{"compound": "Ba3Al2F12", "space_group": "No. 58", "system": "native Al interstitial", "method": "DD-RSH-CAM", "(0/-1) level relative to the valence band maximum [eV]": 10.62, "(0/-1) level's depth below the conduction band minimum [eV]": 2.37, "(-1/-3) level relative to the valence band maximum [eV]": 10.75, "(-1/-3) level's depth below the conduction band minimum [eV]": 2.24}
{"compound": "KLi2LaBi2", "space_group": "No. 164", "method": "PET-OMAD-S (machine-learned potential)", "min. optical phonon freq. at Γ (imag. as negative) [cm⁻¹]": 64.73}
{"compound": "Na3TeO3F3", "space_group": "R3", "method": "r²SCAN", "volume [Å³/atom]": 13.3}
{"compound": "Pd8AlSb2", "space_group": "No. 71", "method": "r²SCAN", "zz component of the Al electric-field-gradient tensor in its principal axis system [×10²¹ V/m²]": 1.03, "asymmetry parameter η of the Al EFG tensor": 0.53, "magnitude of C_Q(Al) [MHz]": 3.64, "highest NQR transition frequency for Al [MHz]": 1.04, "zz component of the Sb electric-field-gradient tensor in its principal axis system [×10²¹ V/m²]": -3.54, "asymmetry parameter η of the Sb EFG tensor": 0.40}
{"compound": "K6NaCaSc(CN2)6", "space_group": "No. 10", "method": "r²SCAN", "ΔE_f [eV/atom]": -0.76}
{"compound": "A15 Cr", "method": "r²SCAN", "bulk elastic modulus [GPa]": 275, "experimental value": "Cr (Im-3m): bulk modulus 160.1 GPa (293 K)"}
{"compound": "monoclinic ZrO2", "space_group": "P21/c", "system": "interstitial Zn", "method": "r²SCAN with HSE06 band edges", "remark": "further charges may be stable", "full width at half maximum of the emission band at 300 K for hole capture at charge 0 [eV]": 0.65}
{"compound": "C32H28Br2N8O2", "space_group": "No. 2", "method": "r²SCAN+rVV10", "zz component of the O electric-field-gradient tensor in its principal axis system [×10²¹ V/m²]": 19.8, "asymmetry parameter η of the O EFG tensor": 0.17, "magnitude of C_Q(O) [MHz]": 12.3, "highest NQR transition frequency for O [MHz]": 3.65, "zz component of the Br electric-field-gradient tensor in its principal axis system [×10²¹ V/m²]": 73.2, "asymmetry parameter η of the Br EFG tensor": 0.10}
{"compound": "Sr4PdTi3O12", "space_group": "P-1", "method": "HSE", "theoretical band gap with SOC [eV]": 2.25}
{"compound": "CsKZrS3", "space_group": "No. 15", "method": "r²SCAN+rVV10", "energy above the convex hull [meV atom⁻¹]": 22, "cohesion energy [eV/atom]": 4.56, "mass per unit volume [g/cc]": 3.21}
{"compound": "PaTaVO6", "space_group": "No. 163", "method": "r²SCAN+U", "Pa 6d PDOS per atom integrated over occupied states": 1.5, "VBM-referenced center of mass of the occupied Pa 6d partial DOS [eV]": -5.47, "Pa 5f PDOS per atom integrated over occupied states": 1.5, "VBM-referenced center of mass of the occupied Pa 5f partial DOS [eV]": -3.81, "Ta 5d PDOS per atom integrated over occupied states": 2.3, "VBM-referenced center of mass of the occupied Ta 5d partial DOS [eV]": -5.60}
{"compound": "K4NpPu3S8", "space_group": "No. 166", "method": "r²SCAN+rVV10", "net magnetization [μB/atom]": 1.19}